When macedonite (PbTiO3) is calculated with PET-OMat-S (machine-learned potential) (remark: doubtful: it relaxed to a cell whose proportions differ from the given one's by over 8%), the unit cell volume (Z = 1) is 70.22 Å³ and the volume per atom is 14.04 Å³.
We ran DFT-r2SCAN on LuScAl2O6 (Pmc21) and found that its unit cell volume (Z = 2) is 192.2 Å³.
We ran r²SCANh on TlIn4Al6IrO18 (P-31m) and found that its unit cell volume is 322.2 Å³, its number of formula units Z is 1 and its volume per atom is 10.74 Å³.
When Nb2ZrSeTe5 (P3m1) is calculated with rev-vdW-DF2, the conventional cell volume is 237.9 Å³, the number of atoms in the cell is 9 and the volume per atom is 26.43 Å³.
When B2 YIr is calculated with PET-OMAD-S (machine-learned potential), the volume of the unit cell is 38.73 Å³ and the number of atoms in the cell is 2.
When Sr3CaS4 (Pm-3m) is calculated with rev-vdW-DF2, the unit cell volume is 212.6 Å³ and the number of formula units Z is 1.
When CaMgPd2Ga2 (P-3m1) is calculated with DFT-PBEsol, the unit-cell volume is 111.4 Å³, the number of atoms in the cell is 6 and the volume per atom is 18.57 Å³.
When PbH3BrClF (Pnma) is calculated with r²SCAN+rVV10, the cell volume V is 574.1 Å³ and the number of formula units Z is 4.
When La2PtGa10 (I4/mmm) is calculated with DFT-PBEsol, the unit cell volume (Z = 2) is 497.5 Å³ and the volume per atom is 19.14 Å³.
We ran DFT-PBEsol on Ca2NdMg4Ge4 (Immm) and found that its unit cell volume is 481.8 Å³, its number of atoms in the cell is 22 and its volume per atom is 21.90 Å³.
We ran DFT-PBEsol on TiAlMoNi (Cmm2) and found that its cell volume is 331.4 Å³ and its number of atoms in the cell is 24.
When Ba5Sr3Ca2Zn2 (Imm2) is calculated with DFT-PBEsol, the cell volume (24 atoms) is 1066 Å³.
We ran DFT-PBE on MgCd2Zn3O6 (C222) and found that its volume of the conventional unit cell is 330.2 Å³ and its number of formula units Z is 2.
We ran PBE+D3(BJ) on Si2Se3S (P1) and found that its unit cell volume is 158.2 Å³ and its number of atoms in the cell is 6.
We ran DFT-PBEsol on GePb2SiC3Sn (P1) and found that its volume of the conventional unit cell is 142.8 Å³ and its number of formula units Z is 1.
We ran DFT-PBEsol on Na2PbI4 (Cmmm) and found that its volume of the conventional unit cell is 527.2 Å³, its number of atoms in the cell is 14 and its volume per atom is 37.66 Å³.